{"formula": "TaPtCuZn", "sg": "F-43m, no. 216", "xc": "GGA-PBEsol", "elastic constant C44 [GPa]": 87.68, "resistivity times mean free path, ρλ (mean over directions) [10⁻¹⁶ Ω m²]": 35.62, "Poisson's ratio (Hill average)": 0.438}
{"formula": "Al2SiTe", "sg": "I-42d, no. 122", "xc": "diffusion Monte Carlo on cohesion (with LDA's fixed nodes, against r2SCAN+rVV10)", "correction by diffusion Monte Carlo to the cohesive energy [eV per atom]": -0.12}
{"formula": "Nb2MoIr", "sg": "P4/mmm, no. 123", "xc": "r²SCAN", "field gradient Vzz (Nb) [×10²¹ V/m²]": 1.07, "field gradient's asymmetry (Nb)": 0.00, "quadrupole coupling size (Nb) [MHz]": 8.29, "highest NQR line (Nb) [MHz]": 1.38, "field gradient Vzz (Mo) [×10²¹ V/m²]": 5.28, "field gradient's asymmetry (Mo)": 0.00}
{"formula": "Y2HfP3", "sg": "I4/mmm, no. 139", "case": "(100) face, 11.6 Å film", "xc": "GGA-PBEsol", "density of states within about 0.2 eV of the Fermi level [states/eV per atom]": 0.327}
{"formula": "SbSiSe", "sg": "C2/m, no. 12", "xc": "r2SCAN+rVV10", "net magnetic moment [μB/atom]": 0.0}
{"formula": "Ta4AlSi", "sg": "I422", "xc": "vdW-DF2", "remark": "without LO-TO splitting", "highest zone-center phonon frequency [cm-1]": 421}
{"formula": "lanthanum rhodate (100) covered by Ga2AsP(112) [zincblende (110)]", "xc": "r2SCAN+rVV10", "work of separation [J/m²]": 1.88, "shortest distance across [Å]": 1.89, "interface dipole [eV]": 0.46}
{"formula": "YAg3PdO4", "sg": "P1, no. 1", "xc": "r²SCAN", "largest atomic moment [μB]": 1.09, "magnetisation [T]": 0.00, "size of the spin polarisation at Fermi level [%]": 0.00, "lead of parallel spins over the best other order [meV per magnetic atom]": -8}
{"formula": "NaMn(CO3)(PO4)", "sg": "P21, no. 4", "xc": "r2SCAN+U", "energy above hull [meV/atom]": 13, "density [g/cm³]": 2.75}
{"formula": "Sr2TaMoO6", "sg": "I4/m, no. 87", "xc": "r2SCAN+U", "electrons per atom (filled shells, Ta 5d)": 2.4, "band centre from the valence band top (filled shells, Ta 5d) [eV]": -5.41, "electrons per atom (filled shells, Mo 4d)": 4.1, "band centre from the valence band top (filled shells, Mo 4d) [eV]": -3.18, "electrons per atom (filled shells, O 2p)": 5.1, "band centre from the valence band top (filled shells, O 2p) [eV]": -4.00}
{"formula": "AgP2VS6", "case": "Zn substitutional on P in a sheet, 1 in 4", "xc": "N12-SX", "remark": "not the ground state; doubtful", "ionization energy [eV]": 6.3}
{"formula": "Y4S3", "sg": "C2/m, no. 12", "xc": "r²SCAN", "colour CIELAB (L*)": 83, "colour CIELAB (a*)": -6, "colour CIELAB (b*)": 12, "colour CIELAB (C*)": 14}
{"formula": "RhIrCuGe", "sg": "F-43m, no. 216", "xc": "r²SCAN", "remark": "metallic, and in good metals electrons carry most of the heat", "bulk over shear modulus": 3.01, "longitudinal sound speed [km/s]": 5.10, "transverse sound speed [km/s]": 2.45, "mean sound speed [km/s]": 2.75, "Debye temperature [K]": 347, "minimum lattice thermal conductivity [W/(m K)]": 1.0}
{"formula": "Si3As4", "sg": "P-43m", "xc": "r²SCAN", "electronic permittivity": 13.4, "ionic permittivity": 1.07, "refractive index": 3.66, "birefringence": 0.000, "reflectance below the gap": 0.326, "electronic polarisability [Å³ per formula unit]": 29.1}
{"formula": "BaSc2B2O7", "sg": "Cmcm, no. 63", "xc": "r2SCAN+rVV10", "mean electron effective mass [m_e]": 0.95}
{"formula": "Ag2Zn", "sg": "I4/mmm, no. 139", "case": "+2.4% biaxial strain in the (100) plane", "xc": "optB88-vdW", "remark": "doubtful: the differences between the cells may be largely numerical noise or rounding; without LO-TO splitting", "highest zone-center phonon frequency [cm-1]": 165}